[r2SCAN+rVV10] Y6As5S [P3112]: shear modulus = 60 GPa, Young's modulus E = 147 GPa
[r2SCAN+U] MnCaF4 [I4/mcm]: shear modulus = 29.7 GPa, Young's modulus E = 78.0 GPa, Poisson's coefficient ν = 0.31, D_calc = 3.73 g/cm³, bulk modulus (K) = 69.9 GPa, universal anisotropy index (5G_V/GR + KV/KR − 6) = 2.7
[r2SCAN meta-GGA] ZnMg2BaGe [I4mm]: shear modulus = 32.9 GPa, Young's modulus E = 78.8 GPa, Poisson's coefficient ν = 0.20, D_calc = 4.27 g/cm³, bulk modulus (K) = 43.5 GPa, universal anisotropy index (5G_V/GR + KV/KR − 6) = 0.17
[r2SCAN+U] ZrNiPr2O6 [P21/c]: shear modulus = 71.6 GPa, Young's modulus E = 188 GPa, Poisson's coefficient ν = 0.31, D_calc = 6.74 g/cm³, bulk modulus (K) = 165 GPa, universal anisotropy index (5G_V/GR + KV/KR − 6) = 0.13
[r2SCAN meta-GGA] ZnLa2BaS5 [I4/mcm]: shear modulus = 35 GPa, Young's modulus E = 88 GPa
[r2SCAN meta-GGA] Ti3MnC4 [Pm-3m]: shear modulus = 181 GPa, Young's modulus E = 436 GPa
[r2SCAN+rVV10] VOSe [P3m1]: shear modulus = 20.5 GPa, Young's modulus E = 54.6 GPa, Poisson's coefficient ν = 0.33, D_calc = 5.19 g/cm³, bulk modulus (K) = 37.8 GPa, universal anisotropy index (5G_V/GR + KV/KR − 6) = 11
[r2SCAN meta-GGA] Sn23Fe6 [Fm-3m]: shear modulus = 24 GPa, Young's modulus E = 63 GPa
[r2SCAN+rVV10] defect chalcopyrite In2HgSe4: shear modulus = 16 GPa, Young's modulus E = 41 GPa
[r2SCAN meta-GGA] Ir3Tb2Ge5 [Ibam]: shear modulus = 58.5 GPa, Young's modulus E = 156 GPa, Poisson's coefficient ν = 0.33, D_calc = 11.6 g/cm³, bulk modulus (K) = 153 GPa, universal anisotropy index (5G_V/GR + KV/KR − 6) = 0.34
[r2SCAN meta-GGA] La4IrAu2 [C2/m]: shear modulus = 14.5 GPa, Young's modulus E = 39.5 GPa, Poisson's coefficient ν = 0.36, D_calc = 8.86 g/cm³, bulk modulus (K) = 45.6 GPa, universal anisotropy index (5G_V/GR + KV/KR − 6) = 0.72
[r2SCAN meta-GGA] Mg6Sr5Ba [Cmmm]: shear modulus = 11.4 GPa, Young's modulus E = 28.7 GPa, Poisson's coefficient ν = 0.26, D_calc = 2.64 g/cm³, bulk modulus (K) = 19.7 GPa, universal anisotropy index (5G_V/GR + KV/KR − 6) = 2.6